First-principles data

Fe3GeN4 (space group Pmn21)
functional: r2SCAN meta-GGA
magnetic moment: 0.00 μB/formula unit

LiCd₂InS₄ (space group #8)
functional: HSE06 hybrid DFT
total spin moment: 0.00 μB/formula unit